DFT results

At the PET-OMAD-S (machine-learned potential) level, RbBeP (P63/mmc) shows a unit-cell volume of 130.3 Å³ and a number of atoms in the cell of 6.
At the r²SCAN+rVV10 level, Ge2 Pb1 S4 (Ama2, No. 40) shows a unit cell volume (28 atoms) of 673.7 Å³.
At the r²SCAN+rVV10 level, Ca1 Pb1 S2 (I41/amd, No. 141) shows a conventional cell volume of 394.7 Å³, a number of formula units Z of 4 and a volume per atom of 24.67 Å³.
At the HSE level, Mg2Mn2S3Se (R3m) (remark: not the ground state) shows a volume of the unit cell (hexagonal axes) of 564.4 Å³ and a number of formula units Z of 3.
At the GGA-PBEsol level, ordered YSc1.5In0.5AlN4 (Pm, No. 6) shows a conventional cell volume (16 atoms) of 182.6 Å³.
According to GGA-PBE, Nb1 Ta2 (P-3m1, No. 164) has a cell volume V (Z = 1) of 54.70 Å³.
According to LDA, ordered AgAl0.5Ga0.5S2 (I-4, No. 82) has a volume of the conventional unit cell of 324.8 Å³ and a number of atoms in the cell of 16.
According to PET-OMat-S (machine-learned potential), Cu2 W3 (I4/mmm, No. 139) has a unit cell volume (Z = 2) of 145.7 Å³.
According to r²SCAN+rVV10, Ta4SiTe4 (Pbam) has a volume of the conventional unit cell (36 atoms) of 942.5 Å³ and a volume per atom of 26.18 Å³.
According to r²SCAN, ScInGe (F-43m) has a unit cell volume (12 atoms) of 292.0 Å³.
At the TPSS level, Ca1 N1 Pd1 Si1 (P4/nmm, No. 129) shows a cell volume V (Z = 2) of 126.7 Å³.
According to r²SCAN+rVV10, Ba1 Pb1 Rb2 (Fm-3m, No. 225) has a cell volume (Z = 4) of 693.6 Å³ and a volume per atom of 43.35 Å³.
At the r²SCAN level, monoclinic aluminum niobate shows a volume of the conventional unit cell of 281.8 Å³ and a number of atoms in the cell of 24.
At the PET-OMat-S (machine-learned potential) level, EuAgSeF (P4/nmm) shows a unit cell volume (8 atoms) of 160.6 Å³ and a volume per atom of 20.07 Å³.
According to r²SCAN, ZrZn2Ga3 (Cmmm) has a cell volume of 194.6 Å³, a number of atoms in the cell of 12 and a volume per atom of 16.22 Å³.
According to r²SCAN, sodium hexafluoroantimonate (Fm-3m, No. 225) has a cell volume V (32 atoms) of 566.3 Å³.
At the r²SCAN+rVV10 level, I6 Tc1 V1 (R3, No. 146) shows a volume of the conventional unit cell (hexagonal axes, Z = 3) of 828.0 Å³.
At the r²SCAN level, fluorite-type strontium fluoride shows a cell volume V of 194.2 Å³ and a number of formula units Z of 4.
At the GGA-PBE level, Ir3NiSi8 (Pmmm) shows a unit cell volume of 180.5 Å³, a number of atoms in the cell of 12 and a volume per atom of 15.04 Å³.
According to HSE, Cu1 Se2 Y1 (P2/m, No. 10) has a unit-cell volume (Z = 2) of 187.5 Å³ and a volume per atom of 23.44 Å³.
At the r²SCAN level, Ga1 Ge1 H1 Sr1 (P3m1, No. 156) shows a unit-cell volume of 77.04 Å³ and a number of formula units Z of 1.
At the LDA level, Au1 In2 Pd1 (P-3m1, No. 164) shows a unit cell volume of 80.63 Å³, a number of formula units Z of 1 and a volume per atom of 20.16 Å³.
At the PET-OMat-S+D3(BJ) (machine-learned potential) level, Cd5 Mg2 S7 (R3m, No. 160) shows a unit-cell volume (hexagonal axes, 42 atoms) of 1022 Å³.
According to LDA, F2 I2 Pb1 Sn1 (P4mm, No. 99) has a cell volume V of 145.8 Å³ and a number of formula units Z of 1.
According to MACE-MPA-0 (machine-learned potential), rubidium phosphide (P63/mmc, No. 194) has a conventional cell volume (8 atoms) of 328.1 Å³.
At the r²SCAN+rVV10 level, Ge2 P2 Te5 (P-3m1, No. 164) shows a volume of the unit cell of 235.6 Å³, a number of formula units Z of 1 and a volume per atom of 26.17 Å³.
According to HSE, Ba7 O24 Sr1 Ti8 (I4mm, No. 107) has a unit-cell volume of 1022 Å³ and a number of formula units Z of 2.
At the GGA-PBEsol level, GaInSb2 (C222) shows a unit-cell volume of 198.5 Å³ and a number of formula units Z of 2.
At the MACE-MPA-0 (machine-learned potential) level, Ga1 O12 Sc3 Y4 (P-1, No. 2) shows a conventional cell volume of 245.2 Å³ and a number of formula units Z of 1.
At the r²SCAN+D3 level, antifluorite potassium sulfide shows a cell volume of 396.0 Å³ and a number of atoms in the cell of 12.
According to MACE-MPA-0 (machine-learned potential), CaMgCd2O4 (Cmmm) has a volume of the unit cell (Z = 2) of 203.5 Å³ and a volume per atom of 12.72 Å³.
At the SevenNet-0 (machine-learned potential) level, Ni1 Sn2 (Fm-3m, No. 225) shows a cell volume (Z = 4) of 249.6 Å³.